{"formula": "GaAlB4As6", "sg": "Cm", "xc": "DFT (PBE)", "unit cell volume [Å³]": 404.8, "number of formula units Z": 2}
{"formula": "Ta6AlGe", "sg": "Pm-3", "xc": "BEEF-vdW", "cell volume [Å³]": 140.1, "number of atoms in the cell": 8}
{"formula": "Fe", "sg": "Fm-3m", "xc": "PET-OMat-S (machine-learned potential)", "cell volume [Å³]": 41.31, "number of atoms in the cell": 4}
{"formula": "Mg3Gd", "sg": "Fm-3m", "xc": "DFT (PBEsol)", "remark": "not the ground state", "cell volume (16 atoms) [Å³]": 385.7}
{"formula": "HfWC2", "sg": "P3m1", "xc": "DFT (PBE)", "unit cell volume [Å³]": 169.5, "number of atoms in the cell": 12}
{"formula": "In3BAs2Sb2", "sg": "Cm", "xc": "MACE-MPA-0+D3(BJ) (machine-learned potential)", "cell volume [Å³]": 433.6, "number of formula units Z": 2}
{"formula": "Mn2Cu2Sn3", "sg": "Pnma", "xc": "r2SCAN meta-GGA", "unit cell volume [Å³]": 507.6, "number of atoms in the cell": 28, "volume per atom [Å³]": 18.13}
{"formula": "NaLiCoS2", "sg": "Cm", "xc": "PET-OMat-S (machine-learned potential)", "conventional cell volume (Z = 2) [Å³]": 177.8}
{"formula": "LaNi3", "sg": "R-3m", "xc": "CHGNet 0.3.0 (machine-learned potential)", "unit cell volume (hexagonal axes) [Å³]": 552.7, "number of atoms in the cell": 36}
{"formula": "Pu4YCo3", "sg": "I4/mcm", "xc": "SevenNet-0 (machine-learned potential)", "remark": "doubtful: it relaxed to a cell whose proportions differ from the given one's by over 8%", "conventional cell volume [Å³]": 654.1, "number of formula units Z": 4, "volume per atom [Å³]": 20.44}
{"formula": "Lu4Ti3O12", "sg": "R-3", "xc": "SevenNet-l3i5 (machine-learned potential)", "unit cell volume (hexagonal axes) [Å³]": 644.6, "number of atoms in the cell": 57, "volume per atom [Å³]": 11.31}
{"formula": "CaCr2In4", "sg": "I4/mmm", "xc": "DFT (PBEsol)", "remark": "not the ground state", "volume of the conventional unit cell [Å³]": 294.6, "number of atoms in the cell": 14}
{"formula": "Cd4MgS4Se", "sg": "R3m", "xc": "SG4", "unit cell volume (hexagonal axes) [Å³]": 749.3, "number of formula units Z": 3}
{"formula": "As2Se3 (arsenic(III) selenide)", "sg": "R-3m", "xc": "PBE+D3", "cell volume (hexagonal axes) [Å³]": 348.9, "number of atoms in the cell": 15}
{"formula": "C15 HfV2", "xc": "r2SCAN meta-GGA", "volume of the unit cell (Z = 8) [Å³]": 387.5}
{"formula": "Be3SeS2", "sg": "Cmc21", "xc": "HSE06 hybrid DFT", "volume of the unit cell (24 atoms) [Å³]": 364.3}
{"formula": "Ca2YCu2Si2S", "sg": "P21/m", "xc": "r2SCAN meta-GGA", "volume of the unit cell (16 atoms) [Å³]": 325.8}
{"formula": "PdHF6", "sg": "C2/m", "xc": "rev-vdW-DF2", "conventional cell volume [Å³]": 191.6, "number of formula units Z": 2}
{"formula": "langasite-type barium tantalum gallium silicate", "xc": "r2SCAN meta-GGA", "unit-cell volume (Z = 1) [Å³]": 328.0}
{"formula": "Na5Fe2O8", "sg": "Cmm2", "xc": "r²SCAN+U", "volume of the conventional unit cell (30 atoms) [Å³]": 417.6}
{"formula": "Rb4AsF", "sg": "R-3m", "xc": "DFT (PBEsol)", "cell volume V (hexagonal axes, Z = 3) [Å³]": 621.8}
{"formula": "Ti3Ru", "sg": "Fm-3m", "xc": "DFT (PBEsol)", "volume of the conventional unit cell (Z = 4) [Å³]": 240.4}
{"formula": "Zn4SnS6", "sg": "Cc", "xc": "DFT (PBEsol)", "unit cell volume (Z = 4) [Å³]": 936.1}
{"formula": "K2SnIrO6", "sg": "Fm-3m", "xc": "r2SCAN meta-GGA", "unit cell volume [Å³]": 502.8, "number of atoms in the cell": 40, "volume per atom [Å³]": 12.57}
{"formula": "SiO2", "sg": "P1", "xc": "PET-OMat-S (machine-learned potential)", "unit cell volume [Å³]": 210.1, "number of atoms in the cell": 12}
{"formula": "Hf3ZrC2N2", "sg": "P-6m2", "xc": "vdW-DF-cx", "unit cell volume [Å³]": 96.18, "number of formula units Z": 1}
{"formula": "Ni2Cu2Al3", "sg": "I4mm", "xc": "DFT (PBEsol)", "unit-cell volume [Å³]": 168.4, "number of atoms in the cell": 14, "volume per atom [Å³]": 12.03}
{"formula": "CsAu2As", "sg": "Cmcm", "xc": "DFT (PBEsol)", "volume of the unit cell [Å³]": 517.9, "number of formula units Z": 4}
{"formula": "Sr2NiN2", "sg": "I4/mmm", "xc": "r²SCAN+rVV10", "volume of the conventional unit cell [Å³]": 179.2, "number of atoms in the cell": 10}
{"formula": "half-Heusler MgPtSb", "xc": "r2SCAN meta-GGA", "unit cell volume (Z = 4) [Å³]": 248.7, "volume per atom [Å³]": 20.72}
{"formula": "CuW2O6", "sg": "R32", "xc": "r2SCAN meta-GGA", "unit cell volume (hexagonal axes, 27 atoms) [Å³]": 311.6}
{"formula": "Co2O", "sg": "Pnnm", "xc": "HSE06 hybrid DFT", "unit-cell volume (Z = 2) [Å³]": 65.66}